[r2SCAN] K2C2O4·H2O [No. 15]: ε_inf = 2.27, lattice contribution to the permittivity ε_latt = 2.95, index of refraction (n) = 1.51, double refraction = 0.112, normal-incidence reflectivity from ε∞ = 0.041, electronic part of the polarisability (αel) = 9.89 Å³ per formula unit